Calculated properties

Crystal, Symmetry, Theory, Result
BaCN₂, "Pnma, no. 62", r2SCAN+SOC, spin-splitting energy ΔE (VB) 0.00 meV; linear-in-k valence-band spin-splitting parameter 0.00 eV Å; conduction band spin-splitting energy 0.00 meV; conduction band spin splitting parameter αc 0.00 eV Å
Chevrel-phase MgMo3Se4, P-1, r2SCAN+SOC, spin-splitting energy ΔE (VB) 0.00 meV; linear-in-k valence-band spin-splitting parameter 0.00 eV Å; conduction band spin-splitting energy 0.00 meV; conduction band spin splitting parameter αc 0.00 eV Å
LaKSiO₄, "Pnma, no. 62", r2SCAN+SOC, spin-splitting energy ΔE (VB) 0.00 meV; linear-in-k valence-band spin-splitting parameter 0.00 eV Å; conduction band spin-splitting energy 0.00 meV; conduction band spin splitting parameter αc 0.00 eV Å
RhZnLiF₆, "P4₂nm, no. 102", r2SCAN+SOC, spin-splitting energy ΔE (VB) 4 meV; conduction band spin-splitting energy 0.00 meV
C₅H₅AgClN₃O₃, "P2₁2₁2, no. 18", r2SCAN+SOC, spin-splitting energy ΔE (VB) 11 meV; linear-in-k valence-band spin-splitting parameter 0.06 eV Å; conduction band spin-splitting energy 2 meV
GaLiH₃, "P2₁/c, no. 14", r2SCAN+SOC, spin-splitting energy ΔE (VB) 0.00 meV; linear-in-k valence-band spin-splitting parameter 0.00 eV Å; conduction band spin-splitting energy 0.00 meV; conduction band spin splitting parameter αc 0.00 eV Å
CaTlCl₃, "Cmcm, no. 63", r2SCAN+SOC, spin-splitting energy ΔE (VB) 0.00 meV; linear-in-k valence-band spin-splitting parameter 0.00 eV Å; conduction band spin-splitting energy 0.00 meV; conduction band spin splitting parameter αc 0.00 eV Å
C17H15N3O4S, P-1, r2SCAN+SOC, spin-splitting energy ΔE (VB) 0.00 meV; linear-in-k valence-band spin-splitting parameter 0.00 eV Å; conduction band spin-splitting energy 0.00 meV; conduction band spin splitting parameter αc 0.00 eV Å
C₆H₁₈N₂O₁₀Te₂V₂, "P2₁/c, no. 14", r2SCAN+SOC, spin-splitting energy ΔE (VB) 0.00 meV; linear-in-k valence-band spin-splitting parameter 0.00 eV Å; conduction band spin-splitting energy 0.00 meV; conduction band spin splitting parameter αc 0.00 eV Å
C4H5BK2O7, P212121, r2SCAN+SOC, spin-splitting energy ΔE (VB) 0.00 meV; conduction band spin-splitting energy 0.00 meV
CsInSb, C2/m, r2SCAN+SOC, spin-splitting energy ΔE (VB) 0.00 meV; linear-in-k valence-band spin-splitting parameter 0.00 eV Å; conduction band spin-splitting energy 0.00 meV; conduction band spin splitting parameter αc 0.00 eV Å
Sr₂ZnSe₃O₉, "P1̄, no. 2", r2SCAN+SOC, spin-splitting energy ΔE (VB) 0.00 meV; linear-in-k valence-band spin-splitting parameter 0.00 eV Å; conduction band spin-splitting energy 0.00 meV; conduction band spin splitting parameter αc 0.00 eV Å
FrK₂ScP₂O₈, "P3̄m1, no. 164", r2SCAN+SOC, spin-splitting energy ΔE (VB) 0.00 meV; linear-in-k valence-band spin-splitting parameter 0.00 eV Å; conduction band spin-splitting energy 0.00 meV; conduction band spin splitting parameter αc 0.00 eV Å
TlRbGeOSe₂, "C2/m, no. 12", r2SCAN+SOC, spin-splitting energy ΔE (VB) 0.00 meV; linear-in-k valence-band spin-splitting parameter 0.00 eV Å; conduction band spin-splitting energy 0.00 meV; conduction band spin splitting parameter αc 0.00 eV Å
TiBiAcO₆, "P3̄1c, no. 163", r2SCAN+SOC, spin-splitting energy ΔE (VB) 0.00 meV; linear-in-k valence-band spin-splitting parameter 0.00 eV Å; conduction band spin-splitting energy 0.00 meV; conduction band spin splitting parameter αc 0.00 eV Å
Rb₂FrAt₃, "P3̄m1, no. 164", r2SCAN+SOC, spin-splitting energy ΔE (VB) 0.00 meV; linear-in-k valence-band spin-splitting parameter 0.00 eV Å; conduction band spin-splitting energy 0.00 meV; conduction band spin splitting parameter αc 0.00 eV Å